Simulation summary

When rhombohedral CaCN2 (R-3m, No. 166) is calculated with PBEsol, the GH is 19.83 GPa, the Young's modulus (Voigt–Reuss–Hill average) is 54.65 GPa, the elastic modulus C11 is 102.8 GPa, the elastic modulus C12 is 38.19 GPa and the elastic modulus C13 is 56.49 GPa.
When CuAu-ordered Ga2SbAs (P-4m2) is calculated with PBEsol, the GH is 35.38 GPa, the Young's modulus (Voigt–Reuss–Hill average) is 88.64 GPa, the maximum zone-centre phonon frequency ω_max of the modelled cell is 239.5 cm⁻¹, the alloy formation enthalpy from the F-43m parent compounds GaSb and GaAs is 31.08 meV atom⁻¹, the Poisson's ratio (Hill) is 0.253 and the polycrystalline longitudinal sound velocity is 4.425 km/s.
When Ga2NAs (P-4m2) is calculated with PET-OMAD-S (machine-learned potential), the GH is 61.35 GPa, the Young's modulus (Voigt–Reuss–Hill average) is 153.7 GPa, the elastic modulus C11 is 213.1 GPa, the elastic modulus C12 is 34.19 GPa, the elastic modulus C13 is 65.26 GPa and the elastic modulus C33 is 177.9 GPa.
When delafossite GaCuO2 (at 20 GPa) is calculated with PBEsol, the GH is 56.93 GPa, the Young's modulus (Voigt–Reuss–Hill average) is 158.8 GPa, the elastic modulus C11 is 342.7 GPa, the elastic modulus C12 is 146.6 GPa and the elastic modulus C13 is 176.9 GPa.
When AgAlS2 (P3m1) (+0.75% uniaxial strain along [0001]) is calculated with PBEsol, the GH is 36.63 GPa, the Young's modulus (Voigt–Reuss–Hill average) is 96.24 GPa, the elastic modulus C11 is 135.6 GPa, the elastic modulus C12 is 50.84 GPa and the elastic modulus C13 is 54.97 GPa.
We ran PET-OMAD-S (machine-learned potential) on BaAlSiH (P3m1) and found that its GH is 36.92 GPa, its Young's modulus (Voigt–Reuss–Hill average) is 88.63 GPa, its elastic modulus C11 is 120.3 GPa, its elastic modulus C12 is 33.31 GPa, its elastic modulus C13 is 25.48 GPa and its elastic modulus C33 is 60.84 GPa.
We ran PBEsol on rhombohedral ScLiS2 (R-3m, No. 166) and found that its GH is 39.97 GPa, its Young's modulus (Voigt–Reuss–Hill average) is 97.99 GPa, its elastic modulus C11 is 138.1 GPa, its elastic modulus C12 is 34.31 GPa and its elastic modulus C13 is 27.47 GPa.
When Li4Zn4PN3 (P-43m) is calculated with PBEsol, the GH is 58.76 GPa, the Young's modulus (Voigt–Reuss–Hill average) is 148.1 GPa, the maximum zone-centre phonon frequency ω_max of the modelled cell is 563.5 cm⁻¹, the alloy formation enthalpy from the F-43m parent compounds LiZnP and LiZnN is 99.81 meV atom⁻¹, the Poisson's ratio (Hill) is 0.260 and the polycrystalline longitudinal sound velocity is 6.294 km/s.
We ran PET-OMAD-S (machine-learned potential) on FeSi-type RuSi and found that its GH is 90.85 GPa, its Young's modulus (Voigt–Reuss–Hill average) is 237.1 GPa, its elastic modulus C11 is 284.4 GPa, its elastic modulus C12 is 161.2 GPa, its elastic modulus C44 is 117.9 GPa and its Poisson's ratio (Hill) is 0.305.
When SnSiGe2 (P-4m2) is calculated with PET-OMAD-S (machine-learned potential), the GH is 28.41 GPa, the Young's modulus (Voigt–Reuss–Hill average) is 73.57 GPa, the elastic modulus C11 is 103.9 GPa, the elastic modulus C12 is 30.36 GPa, the elastic modulus C13 is 45.91 GPa and the elastic modulus C33 is 85.98 GPa.
We ran PET-OMAD-S (machine-learned potential) on trigonal Ga2BP3 (P3m1, No. 156) and found that its GH is 57.49 GPa, its Young's modulus (Voigt–Reuss–Hill average) is 144.1 GPa, its elastic modulus C11 is 170.5 GPa, its elastic modulus C12 is 58.25 GPa, its elastic modulus C13 is 50.67 GPa and its elastic modulus C33 is 221.4 GPa.
When zincite (ZnO) (+1.5% uniaxial strain along [0001]) is calculated with PBEsol, the GH is 40.37 GPa, the Young's modulus (Voigt–Reuss–Hill average) is 110.7 GPa, the elastic modulus C11 is 198.0 GPa, the elastic modulus C12 is 120.4 GPa and the elastic modulus C13 is 106.8 GPa. In experiments on unstrained ZnO (P63mc), the Young's modulus is 120 GPa (303 K), the C11 is 210 GPa (single crystal) and the C12 is 117.7 GPa (300 K). In experiments on unstrained ZnO (hexagonal, P63mc), the shear modulus is 45 GPa (polycrystal, 293 K). In experiments on unstrained ZnO (wurtzite, P63mc), the C13 is 105 GPa.
When B2 MgAg (Pm-3m) is calculated with PET-OMat-S (machine-learned potential), the GH is 28.20 GPa, the Young's modulus (Voigt–Reuss–Hill average) is 73.50 GPa, the elastic modulus C11 is 79.41 GPa, the elastic modulus C12 is 53.61 GPa, the elastic modulus C44 is 47.26 GPa and the Poisson's ratio (Hill) is 0.303. As measured, MgAg (Pm-3m) has a C11 of 87.2 GPa (beta', single crystal, 77 K), a C12 of 56 GPa (B2, single crystal, 298 K) and a C44 of 48 GPa (B2, single crystal, 298 K).
When tetragonal Ga2SbP (P-4m2, No. 115) is calculated with PBEsol, the GH is 38.40 GPa, the Young's modulus (Voigt–Reuss–Hill average) is 96.13 GPa, the maximum zone-centre phonon frequency ω_max of the modelled cell is 321.6 cm⁻¹, the alloy formation enthalpy from the F-43m parent compounds GaSb and GaP is 72.14 meV atom⁻¹, the Poisson's ratio (Hill) is 0.252 and the polycrystalline longitudinal sound velocity is 4.792 km/s.
When cubic AlCu2Ni (F-43m, No. 216) is calculated with EAM (force field), the GH is 28.17 GPa, the Young's modulus (Voigt–Reuss–Hill average) is 77.86 GPa, the elastic modulus C11 is 115.9 GPa, the elastic modulus C12 is 106.7 GPa, the elastic modulus C44 is 73.26 GPa and the Poisson's ratio (Hill) is 0.382.
We ran PET-OMAD-S (machine-learned potential) on beta-BeO and found that its GH is 115.5 GPa, its Young's modulus (Voigt–Reuss–Hill average) is 290.1 GPa, its energy relative to wurtzite is 17.27 meV atom⁻¹, its Poisson's ratio (Hill) is 0.257, its polycrystalline longitudinal sound velocity is 11.02 km/s and its transverse sound velocity vt of the polycrystalline aggregate is 6.304 km/s. When BeO (P63mc) is measured, the Young's modulus is 352 GPa (fibre, tensile modulus), the Poisson's ratio is 0.252 (ceramic, 99.5% pure, density 2.86 g/cm3, acoustic microscopy pulse echo) and the transverse speed of sound is 7.3 km/s. When BeO (wurtzite, P63mc) is measured, the shear modulus is 167 GPa and the longitudinal speed of sound is 12.391 km/s (298 K, Hill average of single-crystal elastic constants, ultrasonic pulse).